Simulation summary

Cr5Rh [P4/mmm] / r²SCAN + SOC / orbital moments (spins along c, Rh): -0.041 μB
Mg3TiPt2 [Fd-3m] / r2SCAN meta-GGA / interband ε2 (3 eV): 14 / interband ε2 (5 eV): 6.8
BaZnTe2O7 [Ama2], under 7.5 GPa / r2SCAN meta-GGA / lowest optical phonon at the zone centre (negative if imaginary): 66.54 cm⁻¹ / mean electronic relative permittivity: 4.135 / long-wavelength refractive index (mean over directions): 2.034
Cs4Pb8Sn [I4mm] / r²SCAN+rVV10 / bulk modulus: 12 GPa